rhombohedral Mn₃CaSiGe₃O₁₂ (R3̄, rhombohedral)
functional: PET-OMat-S (machine-learned potential)
remark: not the ground state
cell volume V (hexagonal axes): 601.8 Å³
number of atoms in the cell: 60
volume per atom: 10.03 Å³

tetragonal tantalum arsenide TaAs (I4₁md, tetragonal)
functional: PET-OMAD-S (machine-learned potential)
unit cell volume: 136.6 Å³
number of atoms in the cell: 8
volume per atom: 17.08 Å³

V3Mo (Fm-3m)
functional: DFT (PBEsol)
cell volume V (Z = 4): 215.8 Å³

monoclinic GeSiO₄ (Cc, monoclinic)
functional: rigid-ion Morse (force field)
remark: doubtful: it relaxed to a cell whose proportions differ from the given one's by over 8%
cell volume V: 987.0 Å³
number of formula units Z: 8

Sr3Pb2O7 (Cmc21)
functional: r2SCAN meta-GGA
cell volume V: 749.8 Å³
number of formula units Z: 4

triclinic Ba₂Mn₂TiSi₂O₁₃P (P1̄, triclinic)
functional: r²SCAN+U
conventional cell volume: 558.6 Å³
number of formula units Z: 2

tetragonal Ti-Co-Cu compound Ti₃Co₂Cu₂ (I4/mmm, tetragonal)
functional: MACE-MPA-0 (machine-learned potential)
volume of the unit cell: 192.0 Å³
number of atoms in the cell: 14
volume per atom: 13.71 Å³

In2Ga3P2Sb3 (R3m)
functional: DFT (PBEsol)
volume of the conventional unit cell (hexagonal axes): 819.4 Å³
number of formula units Z: 3

CaTi2O2N2 (R-3m)
functional: r2SCAN meta-GGA
unit-cell volume (hexagonal axes): 259.1 Å³
number of formula units Z: 3

rhombohedral cesium phosphide Cs₃P₇ (R3, rhombohedral)
functional: r²SCAN+rVV10
volume of the conventional unit cell (hexagonal axes): 1037 Å³
number of formula units Z: 3

orthorhombic cadmium zirconium nitride CdZr₆N₄ (Cmcm, orthorhombic)
functional: r²SCAN+rVV10
volume of the unit cell (Z = 4): 646.4 Å³
volume per atom: 14.69 Å³

wurtzite MgSe (P6₃mc, hexagonal)
functional: PBEsol+D4
unit cell volume: 102.9 Å³
number of formula units Z: 2
volume per atom: 25.72 Å³